Computed values

r2SCAN meta-GGA gives Sc2Hf2Ag (space group I4/mmm) an intraband plasma frequency of 3.28 eV, an rms band velocity at the Fermi level of 3.06 ×10⁵ m/s, a ρ0 × λ of 15.5 ×10⁻¹⁶ Ω m², a min. plasma freq. of 2.72 eV, a ħω_p (max) of 3.53 eV and a ρλ product along the best axis of 13.8 ×10⁻¹⁶ Ω m².

r2SCAN meta-GGA predicts that Y2Ir2Zn (space group C2/c) has an intraband plasma frequency of 2.38 eV, an rms band velocity at the Fermi level of 3.34 ×10⁵ m/s, a ρ0 × λ of 32.8 ×10⁻¹⁶ Ω m², a min. plasma freq. of 2.19 eV, a ħω_p (max) of 2.60 eV and a ρλ product along the best axis of 26.9 ×10⁻¹⁶ Ω m².

r2SCAN meta-GGA predicts that Fe13Pt3 (space group Amm2) has an intraband plasma frequency of 5.22 eV, an rms band velocity at the Fermi level of 5.04 ×10⁵ m/s, a ρ0 × λ of 13.5 ×10⁻¹⁶ Ω m², a min. plasma freq. of 4.98 eV, a ħω_p (max) of 5.39 eV and a ρλ product along the best axis of 13.3 ×10⁻¹⁶ Ω m².

r2SCAN meta-GGA gives AgZnAl6 (space group Amm2) an intraband plasma frequency of 9.73 eV, an rms band velocity at the Fermi level of 13.0 ×10⁵ m/s, a ρ0 × λ of 7.14 ×10⁻¹⁶ Ω m², a min. plasma freq. of 8.99 eV, a ħω_p (max) of 11.00 eV and a ρλ product along the best axis of 5.65 ×10⁻¹⁶ Ω m².